Calculated properties

We ran DFT-r2SCAN on AgInSnS4 (Imma) and found that its a-axis hole mass m$_{h}$,a is 0.52 m_e, its c-axis hole mass m$_{h}$,c is 1.3 m_e and its m$_{h}$* along b is 1.6 m_e.
When Ba$_{4}$As$_{2}$O (#107) is calculated with r2SCAN+rVV10, the effective hole mass parallel to the ab plane is 0.31 m_e and the c-axis hole mass m$_{h}$,c is 1.7 m_e.